First-principles data

* Nb2O14S3 (Pna21, No. 33), substitutional F impurity at the O site, Wyckoff position 4a at (0.12, 0.65, 0.23), chemical potentials most favourable to the defect: r2SCAN with HSE06 band edges charge-state +1 formation energy (EF at the VB maximum) -2.67 eV, charge-state 0 formation energy (EF at the VB maximum) 0.77 eV
* ZnCu2SiSe2S2 (C2, No. 5), Cu vacancy, in the growth limit that most favours this defect: r2SCAN with HSE06 band edges charge-state 0 formation energy (EF at the VB maximum) 0.95 eV, charge-state -1 formation energy (EF at the VB maximum) 1.06 eV
* TiInCu3Te4 (P21/m, No. 11), Ti vacancy, in the growth limit that most favours this defect: r2SCAN+rVV10 with HSE06 band edges (remark: further charges may be stable; By its imaginary polar vibration the perfect crystal would distort at 0 K, and these numbers are for the undistorted form) charge-state -4 formation energy (EF at the VB maximum) 3.69 eV
* AlZn2AgSe4 (I-42m, No. 121), Zn vacancy, in the growth limit that most favours this defect: r2SCAN with HSE06 band edges (remark: further charges may be stable) charge-state +3 formation energy (EF at the VB maximum) 2.22 eV, charge-state +2 formation energy (EF at the VB maximum) 1.82 eV, charge-state 0 formation energy (EF at the VB maximum) 1.96 eV, charge-state -1 formation energy (EF at the VB maximum) 2.04 eV, charge-state -2 formation energy (EF at the VB maximum) 3.09 eV